Computed values

Calculations on YAu<sub>2</sub>Zn<sub>2</sub> intermetallic (space group I4/mmm) with r2SCAN yield an energy above hull of 16 meV/atom, a cohesive energy of 3.38 eV/atom, a states at Fermi level of 0.42 per eV per atom, an unenhanced Sommerfeld coefficient of 4.95 mJ/(mol K²), a density of 10.6 g/cm³ and a formation energy with spin-orbit coupling of -0.623 eV/atom. With r2SCAN, we obtain for FORu (space group P4<sub>1</sub>2<sub>1</sub>2) an energy above hull of 118 meV/atom, a cohesive energy of 4.68 eV/atom, a states at Fermi level of 0.02 per eV per atom, an unenhanced Sommerfeld coefficient of 0.18 mJ/(mol K²) and a density of 6.64 g/cm³. With r2SCAN, we obtain for AuSn2 with Fe on 1 of 8 Au sites and Bi on 2 of 16 Sn sites a volume change on forming from the elements of -0.09 %, a heat of formation of -0.1028 eV/atom and an energy above competing phases of 0.0472 eV/atom. Calculations on potassium rhodium chloride (K2RhCl6) (space group Fm-3m) with r2SCAN+rVV10 yield an energy above hull of 0.0 meV/atom, a cohesive energy of 3.23 eV/atom, a states at Fermi level of 0.61 per eV per atom, an unenhanced Sommerfeld coefficient of 12.87 mJ/(mol K²) and a density of 2.98 g/cm³. Calculations on ordered SrPd<sub>2</sub>Sn<sub>1.5</sub>Si<sub>0.5</sub> (space group P-4m2) with r2SCAN yield an energy above hull of 57 meV/atom, a cohesive energy of 4.14 eV/atom, a states at Fermi level of 0.45 per eV per atom, an unenhanced Sommerfeld coefficient of 5.30 mJ/(mol K²), a density of 7.37 g/cm³ and a formation energy with spin-orbit coupling of -0.693 eV/atom. With a learned potential, harmonic, on a structure that the potential relaxed and DFT didn't, we obtain for ordered Mg<sub>0.5</sub>Zn<sub>0.5</sub>S (space group R3m) a ratio of the lowest phonon gap's upper edge to its lower (1 if there is no gap) by a learned potential of 1.02, a zero-point energy by a learned potential of 43.9 meV per atom and a vibrational entropy at 298 K by a learned potential of 54.0 J/(mol K). Calculations on Ca<sub>5</sub>Zn<sub>4</sub> intermetallic (space group P2<sub>1</sub>/c) with r2SCAN yield an energy above hull of 26 meV/atom, a cohesive energy of 2.01 eV/atom, a states at Fermi level of 0.85 per eV per atom, an unenhanced Sommerfeld coefficient of 18.09 mJ/(mol K²) and a density of 3.05 g/cm³. With r2SCAN, we obtain for L12 Ni<sub>3</sub>Sn a vibrational entropy (50 K) of 8.0 J/(mol K), a vibrational entropy (100 K) of 35.6 J/(mol K), a vibrational entropy (200 K) of 87.6 J/(mol K), a vibrational entropy (298 K) of 124.0 J/(mol K), a vibrational entropy (600 K) of 191.2 J/(mol K) and a vibrational entropy (1000 K) of 241.6 J/(mol K). In the lab, Ni3Sn (β') shows a standard entropy of 131.4 J/(mol K) (298 K). Calculations on V<sub>6</sub>WCo intermetallic (space group Pm-3) with r2SCAN yield an energy above hull of 85 meV/atom, a cohesive energy of 5.11 eV/atom, a states at Fermi level of 1.11 per eV per atom, an unenhanced Sommerfeld coefficient of 20.96 mJ/(mol K²), a density of 8.58 g/cm³ and a formation energy with spin-orbit coupling of -0.019 eV/atom. With PBEsol, we obtain for TiN (space group F-43m) a mean linear thermal expansion coefficient at 300 K of 3.312 10⁻⁶/K, a mean Grüneisen parameter at 300 K of 0.816, a heat capacity at constant pressure at 300 K of 37.42 J/(mol K) and an entropy at 298.15 K of 33.00 J/(mol K). Measurements on TiN (Fm-3m) find a linear thermal expansion coefficient of 9.35 10⁻⁶/K (298 to 1373 K), a heat capacity of 36.2 J/(mol K) and a standard entropy of 7.24 cal/(mol K) (S(298.15 K) - S(0 K)). With r2SCAN, we obtain for indium tantalum sulfide (InTaS<sub>2</sub>) (space group P-6m2) an energy above hull of 0.0 meV/atom, a cohesive energy of 5.07 eV/atom, a states at Fermi level of 0.34 per eV per atom, an unenhanced Sommerfeld coefficient of 3.20 mJ/(mol K²), a density of 7.14 g/cm³ and a formation energy with spin-orbit coupling of -1.004 eV/atom. Calculations on ordered Ta<sub>0.5</sub>Nb<sub>0.5</sub>As (space group Pc) with PBEsol yield a mean linear thermal expansion coefficient at 300 K of 6.062 10⁻⁶/K, a mean Grüneisen parameter at 300 K of 1.480, a heat capacity at constant pressure at 300 K of 46.32 J/(mol K) and an entropy at 298.15 K of 57.34 J/(mol K).